| Crystal | Theory | Magnetic moment [μB per formula unit] |
|---|---|---|
| hexagonal O2SY2 | hybrid DFT (HSE06) | 0.00 |